Within r²SCAN+rVV10, AuSe in I4/m is found to have a volume of the conventional unit cell (Z = 8) of 378.2 Å³.
Sn2Cu3Pd4 in C2/m was studied in DFT (r2SCAN), where its volume of the conventional unit cell equals 269.7 Å³ and its number of atoms in the cell equals 18.
Within DFT (r2SCAN), Ti2Ir2SiGe in Pmn21 is found to have a unit cell volume (12 atoms) of 178.2 Å³.
CdV2Br6 in C2/m was studied in r²SCAN+D3(BJ), where its volume of the conventional unit cell equals 482.3 Å³ and its number of formula units Z equals 2.
Within DFT (r2SCAN), Ag3Hg(AsO4)Te in P213 is found to have a unit cell volume of 682.4 Å³ and a number of formula units Z of 4.
Within r²SCAN+rVV10, C15H13ClN4O4 in P-1 is found to have a cell volume (Z = 2) of 737.8 Å³.
YCeH2Br4 in P-6m2 was studied in r²SCAN+rVV10, where its volume of the conventional unit cell equals 186.5 Å³ and its number of formula units Z equals 1.
Within DFT (r2SCAN), CaN6 in Fddd is found to have a unit cell volume (Z = 8) of 736.5 Å³.
ordered Cd0.5Zn0.5Te0.5S0.5 in Pca21 was studied in hybrid DFT (HSE06), where its unit cell volume equals 425.0 Å³ and its number of atoms in the cell equals 16.
Ta6CAs5 in Amm2 was studied in optPBE-vdW, where its unit-cell volume equals 426.6 Å³ and its number of atoms in the cell equals 24.
Within DFT (PBEsol), CoGa2Ta in F222 (remark: doubtful: it relaxed to a cell whose proportions differ from the given one's by over 8%) is found to have a volume of the unit cell (Z = 4) of 225.1 Å³.
AlMgSiP3 in Cm was studied in DFT (r2SCAN), where its cell volume V equals 250.1 Å³ and its number of formula units Z equals 2.